DFT results

Compound; Symmetry; Theory; Energy of formation [eV per atom]
TaZrHf2Si2; Fmm2; r2SCAN+SOC; -0.7
Rh5CuIn6; P2/m; r²SCAN; -0.4
alpha-IrLi2O3; C2/m; r2SCAN+rVV10; -1.6
Mg3TeS2; Cmc21; GGA-PBEsol; -1.2
Sr2MnIr3Ge4; P-4m2; r²SCAN; -0.6
ordered Rb1.5Na0.5MnBr4; P-3m1; r2SCAN+U+rVV10; -1.6
La2NTeF; I-4m2; r²SCAN; -2.6
TlNa5Br6; C2/m; r2SCAN+rVV10; -1.6